At the r2SCAN+rVV10 level, the tetragonal Si₃Ge(110) [diamond structure (100)]/orthorhombic SrBi₂Ta₂O₉(100) interface shows an interface separation energy of 3.17 J m-2, a minimum atom–atom distance between film and substrate of 1.64 Å and an interface dipole potential step ΔV of 2.31 eV.
According to r2SCAN+rVV10, the monoclinic MoO₂(010)/cubic ZrO₂(111) interface (remark: this method failed a lab check: work of separation) has an interface separation energy of 0.99 J m-2.
According to r2SCAN+rVV10, the Ir(001)/Sr-terminated SrSnO₃(010) interface (remark: this method failed a lab check: a work of adhesion's change between two substrates) has a work of interfacial separation per unit area of 1.15 J m-2, an adhesion energy Wad (capped at twice the metal's surface energy) of 1.15 J m-2 and a Young–Dupré contact angle of 132 deg.
At the r2SCAN+rVV10 level, the tetragonal MoSi₂(101)/tetragonal Bi₂O₂Te(101) interface (remark: this method failed a lab check: work of separation) shows an interface separation energy of 1.52 J m-2.